Computed values

| crystal | symmetry | case | functional | energy in LDA above the mixture of its competing phases [meV per atom] |
|---|---|---|---|---|
| Sc2Ni12P7 | P-6 | compare: mixture | LDA against the same mixture | -41 |